Computed values

* MoPt2-type VPt2 [Immm]: r2SCAN total magnetic moment per formula unit 0.00 μB
* monoclinic TiNb4Si2Sb [C2/m]: r2SCAN magnetic moment 0.00 μB/formula unit
* La2NbO5 [Pnma]: HSE06 total spin moment 1.00 μB per formula unit
* tetragonal BaLa3Mn4O12 [I4/mmm]: r2SCAN total spin moment 15.0 μB per formula unit
* MgB4ON4 [P3m1]: r2SCAN total magnetic moment per formula unit 0.00 μB
* rhombohedral Ag2AlCrO4 [R-3m]: r²SCAN+U magnetic moment per formula unit 0.00 μB
* tetragonal Fe6AlGe [P4/mmm]: r2SCAN total spin moment per formula unit 14.75 μB
* monoclinic NbCo2As3 [P21/c]: r²SCAN+rVV10 total magnetic moment per formula unit 0.00 μB